First-principles data

1. tetragonal Mo2WO6 (P42nm): r2SCAN+U unit cell volume (Z = 2) 210.1 Å³
2. TaMo6 (Fmmm): EAM (force field) unit cell volume 445.3 Å³, number of formula units Z 4
3. triclinic Ga4Ni6Mg9O21 (P-1): r2SCAN+U unit cell volume 382.4 Å³, number of atoms in the cell 40
4. orthorhombic AlB2N3 (Imm2): PET-OMAD-S (machine-learned potential) unit cell volume (12 atoms) 87.07 Å³, volume per atom 7.256 Å³
5. trigonal Hg2Cu2MgSr (P-3m1): HSE06 hybrid DFT cell volume (6 atoms) 133.6 Å³
6. tetragonal Cu3Ni4Ti (I4/mmm): EAM (force field) unit-cell volume 189.8 Å³, number of formula units Z 2
7. rhombohedral Ca3TeO6 (R-3): LAK unit cell volume (hexagonal axes, Z = 3) 405.0 Å³, volume per atom 13.50 Å³
8. cubic YKCs2F6 (Fm-3m): HSE06 hybrid DFT cell volume V (Z = 4) 863.2 Å³
9. trigonal Sn4Ge2SbAs3 (P3m1): r2SCAN meta-GGA conventional cell volume 295.3 Å³, number of formula units Z 1
10. orthorhombic AuAg2Pt3Mg6Ba3 (Fmm2): r2SCAN meta-GGA volume of the unit cell (60 atoms) 1460 Å³, volume per atom 24.33 Å³
11. trigonal MoW5N6 (P3m1): r2SCAN meta-GGA unit cell volume (Z = 1) 140.2 Å³, volume per atom 11.68 Å³
12. rhombohedral RhFe3O6 (R3): r2SCAN+U unit cell volume (hexagonal axes) 308.7 Å³, number of atoms in the cell 30, volume per atom 10.29 Å³
13. monoclinic Y4GaO10As (Cc): r2SCAN meta-GGA unit cell volume 912.6 Å³, number of atoms in the cell 64
14. orthorhombic PdRuHf2P2 (Ama2): MACE-MPA-0 (machine-learned potential) unit cell volume 851.6 Å³, number of atoms in the cell 48, volume per atom 17.74 Å³
15. thiospinel Rh2CuS4: DFT-LDA volume of the conventional unit cell (56 atoms) 911.8 Å³
16. Cr2F5 (C2/c): r2SCAN meta-GGA cell volume V (28 atoms) 358.1 Å³, volume per atom 12.79 Å³
17. trigonal TaSi3C2Ge2 (P3m1): MACE-MPA-0 (machine-learned potential) conventional cell volume 117.5 Å³, number of formula units Z 1
18. monoclinic Nb3Ta2C5 (C2/m): r2SCAN meta-GGA unit cell volume 223.9 Å³, number of formula units Z 2
19. tetragonal AlYN2 (I-42d): r2SCAN meta-GGA unit-cell volume (Z = 4) 203.8 Å³, volume per atom 12.74 Å³
20. orthorhombic MnLi2TeO6 (Pnn2): DFT (PBE) cell volume 205.6 Å³, number of atoms in the cell 20
21. cubic CuPtW6 (Pm-3): EAM (force field) unit cell volume (Z = 1) 129.3 Å³
22. orthorhombic NiFe2 (Cmmm): MEAM (force field) unit cell volume 139.9 Å³, number of atoms in the cell 12
23. triclinic Ga2Al2SeTe5 (P1): DFT (PBEsol) cell volume 298.7 Å³, number of formula units Z 1
24. tetragonal AlGa3P4 (P-4m2): PET-OMAD-S+D3(BJ) (machine-learned potential) volume of the conventional unit cell (8 atoms) 157.2 Å³, volume per atom 19.65 Å³
25. Ga6P2AsSb3 (P3m1): DFT (PBEsol) unit cell volume (12 atoms) 295.8 Å³, volume per atom 24.65 Å³
26. InGaN2 (P4/mmm): DFT (PBEsol) unit-cell volume 44.77 Å³, number of formula units Z 1, volume per atom 11.19 Å³
27. hexagonal ZrBa3Te5 (P63/mcm): DFT (PBE) cell volume 626.6 Å³, number of atoms in the cell 18
28. Ag2FeSnS4 (Fmm2): HSE06 hybrid DFT unit-cell volume 747.4 Å³, number of atoms in the cell 32
29. tetragonal SnRuSr2O6 (I4/m): MACE-MPA-0 (machine-learned potential) unit cell volume 264.8 Å³, number of atoms in the cell 20
30. tetragonal Zr2SrBaO6 (P4/mmm): rigid-ion Morse (force field) unit cell volume 145.8 Å³, number of formula units Z 1
31. Na9Sn4 (Cmcm): PET-OMat-S (machine-learned potential) unit cell volume 1503 Å³, number of formula units Z 4, volume per atom 28.90 Å³
32. orthorhombic Al4Ni2IrRh (Pmm2): MACE-MPA-0 (machine-learned potential) unit cell volume 103.2 Å³, number of atoms in the cell 8